DFT results

strontium copper fluoride (SrCuF4) [Pnma, orthorhombic], (001) surface; HSE06, as a correction to r²SCAN+rVV10; surface ionization energy (HSE06) 7.99 eV; E_vac − E_CBM (HSE06, most stable face) 3.54 eV